First-principles data

Sn on Bi's site in Bi6HfO8(PO4)2 (C2) (site 4c at 0.01 0 0.35) was studied in r2SCAN with HSE06 band edges, where its zero-phonon line (ZPL) for electron capture at q = 0 equals 2.13 eV, its reorganisation energy λ for electron capture by a centre of charge 0 equals 1.15 eV, its mean phonon energy Eph for capture of an electron by the 0 charge state equals 53 meV, its lower limit of the Huang-Rhys parameter for electron capture at q = 0 equals 21.6, its classical barrier for nonradiative electron capture in the 0 charge state equals 0.21 eV and its PL peak position for radiative electron capture by the 0 charge state equals 0.98 eV.